{"formula": "SiCN2", "sg": "Pmn21", "xc": "PBEsol", "lowest zone-center optical phonon frequency (negative if imaginary) [cm-1]": 154.9, "mean high-frequency relative permittivity": 5.687, "directionally averaged long-wavelength refractive index": 2.385}
{"formula": "Ga₃AuMg₂", "sg": "Pmm2, orthorhombic", "xc": "PBEsol", "lowest zone-center optical phonon frequency (negative if imaginary) [cm-1]": 33.92}
{"formula": "In₅AuSc", "sg": "P4/mmm, tetragonal", "xc": "PET-OMAD-S (machine-learned potential)", "lowest zone-center optical phonon frequency (negative if imaginary) [cm-1]": 49.59}
{"formula": "Ca₂SrSSe₂", "sg": "Immm, orthorhombic", "case": "-3.6% biaxial strain in the (001) plane, other dimensions held", "xc": "LDA", "lowest zone-center optical phonon frequency (negative if imaginary) [cm-1]": 111.5}
{"formula": "Mo₂WTaS₈", "sg": "P3m1, trigonal", "case": "+1.5% biaxial strain in the (0001) plane", "xc": "r2SCAN+D3(BJ)", "lowest zone-center optical phonon frequency (negative if imaginary) [cm-1]": 17.70}
{"formula": "SnCdPb₂Te₄", "sg": "R3m, rhombohedral", "case": "+1% uniaxial strain along [0001]", "xc": "SevenNet-l3i5 (machine-learned potential)", "lowest zone-center optical phonon frequency (negative if imaginary) [cm-1]": 23.82}
{"formula": "Ga₅As₃Se₃", "sg": "Pmm2, orthorhombic", "xc": "r2SCAN", "lowest zone-center optical phonon frequency (negative if imaginary) [cm-1]": 46.89, "orientation-averaged phonon thermal conductivity at 300 K [W/(m K)]": 10.13, "lattice thermal conductivity (κxx + κyy + κzz)/3 at 300 K with one isotope per element [W/(m K)]": 10.43}
{"formula": "Ba2Mg", "sg": "I4/mmm", "case": "on the lattice of Ba2Al", "xc": "HSE06", "lowest zone-center optical phonon frequency (negative if imaginary) [cm-1]": 62.98}
{"formula": "ZnMg₃Se₄", "sg": "Amm2, orthorhombic", "xc": "PET-OMat-S (machine-learned potential)", "lowest zone-center optical phonon frequency (negative if imaginary) [cm-1]": 51.04}
{"formula": "PtSn₂Zr₂S₁₀", "sg": "P-3m1, trigonal", "xc": "rVV10", "lowest zone-center optical phonon frequency (negative if imaginary) [cm-1]": 15.66}
{"formula": "PdPtHf₄", "sg": "P4/mmm, tetragonal", "case": "-2.4% uniaxial strain along [001]", "xc": "PBEsol", "lowest zone-center optical phonon frequency (negative if imaginary) [cm-1]": 61.97}
{"formula": "BaSrIrNiO6", "sg": "F-43m", "xc": "PBEsol", "lowest zone-center optical phonon frequency (negative if imaginary) [cm-1]": -74.51}
{"formula": "Ga₂NAs", "sg": "P-4m2, tetragonal", "case": "+1.5% shear strain between [110] and [001]", "xc": "r2SCAN", "lowest zone-center optical phonon frequency (negative if imaginary) [cm-1]": 68.62}
{"formula": "WFr₂OCl₅", "sg": "I4mm, tetragonal", "case": "at 2 GPa", "xc": "PET-MAD-S 1.6 (machine-learned potential)", "lowest zone-center optical phonon frequency (negative if imaginary) [cm-1]": 12.74}
{"formula": "Mg2SiO4", "sg": "P-3m1", "case": "+1.5% biaxial strain in the (0001) plane", "expt.": "unstrained Mg2SiO4 (forsterite, Pnma): thermal conductivity 3.3 W/(m K) (ceramic)", "xc": "PBEsol", "lowest zone-center optical phonon frequency (negative if imaginary) [cm-1]": 150.9, "orientation-averaged phonon thermal conductivity at 300 K [W/(m K)]": 5.921, "lattice thermal conductivity perpendicular to the c axis at 300 K [W/(m K)]": 3.806, "c-axis κ_lat at 300 K [W/(m K)]": 10.15, "lattice thermal conductivity (κxx + κyy + κzz)/3 at 300 K with one isotope per element [W/(m K)]": 6.006}
{"formula": "wolframite-type NbScO₄", "sg": "P2/c, monoclinic", "xc": "r2SCAN", "lowest zone-center optical phonon frequency (negative if imaginary) [cm-1]": 140.1, "mean high-frequency relative permittivity": 4.982, "directionally averaged long-wavelength refractive index": 2.232}
{"formula": "Ga₃Nb", "sg": "I4/mmm, tetragonal", "xc": "HSE06", "lowest zone-center optical phonon frequency (negative if imaginary) [cm-1]": 96.47}
{"formula": "monoclinic Cu2SiS3", "sg": "Cc", "case": "+3.6% uniaxial strain along [001]", "xc": "r2SCAN", "lowest zone-center optical phonon frequency (negative if imaginary) [cm-1]": 73.14}
{"formula": "SnCu₂MgSe₄", "sg": "P-42m, tetragonal", "xc": "PBEsol", "lowest zone-center optical phonon frequency (negative if imaginary) [cm-1]": 48.60, "orientation-averaged phonon thermal conductivity at 300 K [W/(m K)]": 5.320, "lattice thermal conductivity perpendicular to the c axis at 300 K [W/(m K)]": 5.556, "c-axis κ_lat at 300 K [W/(m K)]": 4.848, "lattice thermal conductivity (κxx + κyy + κzz)/3 at 300 K with one isotope per element [W/(m K)]": 5.399}
{"formula": "Ca₄As₂HBr", "sg": "R-3m, rhombohedral", "case": "on the lattice of Sr4As2HBr", "xc": "r2SCAN", "lowest zone-center optical phonon frequency (negative if imaginary) [cm-1]": -291.5, "mean high-frequency relative permittivity": 5.294, "directionally averaged long-wavelength refractive index": 2.301, "ne − no": -0.160}
{"formula": "Bi₃AgS₆", "sg": "P-1, triclinic", "xc": "LDA", "lowest zone-center optical phonon frequency (negative if imaginary) [cm-1]": 28.79}
{"formula": "SnCoCl₅F", "sg": "P1, triclinic", "case": "at 1 GPa", "xc": "r2SCAN", "lowest zone-center optical phonon frequency (negative if imaginary) [cm-1]": 88.65}
{"formula": "IrCaLiH₆", "sg": "F-43m, cubic", "xc": "r2SCAN", "lowest zone-center optical phonon frequency (negative if imaginary) [cm-1]": 150.2, "mean high-frequency relative permittivity": 3.882, "directionally averaged long-wavelength refractive index": 1.970, "ne − no": 0.000}
{"formula": "BeMg₃S₂Se₂", "sg": "R3m, rhombohedral", "xc": "PET-MAD-S 1.6 (machine-learned potential)", "lowest zone-center optical phonon frequency (negative if imaginary) [cm-1]": 42.18}
{"formula": "Sr₄TeSe₃", "sg": "P4/mmm, tetragonal", "xc": "SevenNet-l3i5 (machine-learned potential)", "lowest zone-center optical phonon frequency (negative if imaginary) [cm-1]": 34.75}
{"formula": "MgNb2Ni3", "sg": "P4/mmm", "case": "+1.6% biaxial strain in the (001) plane, other dimensions held", "xc": "r2SCAN", "lowest zone-center optical phonon frequency (negative if imaginary) [cm-1]": 92.24}
{"formula": "MoCu3", "sg": "Pmmm", "xc": "PBEsol", "lowest zone-center optical phonon frequency (negative if imaginary) [cm-1]": 93.89}
{"formula": "Pb₂Rh", "sg": "I4/mcm, tetragonal", "case": "on the lattice of RhSn2", "xc": "r2SCAN", "lowest zone-center optical phonon frequency (negative if imaginary) [cm-1]": 80.76}
{"formula": "Au₂RbCsF₈", "sg": "Imm2, orthorhombic", "xc": "PBEsol", "lowest zone-center optical phonon frequency (negative if imaginary) [cm-1]": 26.26, "mean high-frequency relative permittivity": 2.557, "directionally averaged long-wavelength refractive index": 1.599}
{"formula": "θ-Al₂O₃", "sg": "C2/m, monoclinic", "case": "+1% biaxial strain in the (001) plane", "expt.": "unstrained Al2O3 (corundum, R-3c): refractive index 1.76 (average value); unstrained Al2O3 (sapphire, R-3c): electronic permittivity 3.071 (single crystal, extrapolated from visible refractive index, refractive index dispersion)", "xc": "r2SCAN", "lowest zone-center optical phonon frequency (negative if imaginary) [cm-1]": 197.6, "mean high-frequency relative permittivity": 2.978, "directionally averaged long-wavelength refractive index": 1.726}
{"formula": "PbSn₂Si", "sg": "P-6m2, hexagonal", "case": "-3% uniaxial strain along [0001]", "xc": "LDA", "lowest zone-center optical phonon frequency (negative if imaginary) [cm-1]": 20.60}
{"formula": "AlGaF6", "sg": "R-3", "xc": "r2SCAN", "lowest zone-center optical phonon frequency (negative if imaginary) [cm-1]": 138.0, "mean high-frequency relative permittivity": 2.068, "directionally averaged long-wavelength refractive index": 1.438, "ne − no": 0.004}